First-principles data

According to PBEsol, H2CdO2 (Cm) (under biaxial strain of +3% in the (001) plane) has an energy relative to the unstrained cell of 3.611 meV/atom and a mean in-plane stress, positive in tension of 1.865 GPa.

At the r2SCAN level, Ti3VFe8 (R3m) shows a bulk modulus of 143 GPa.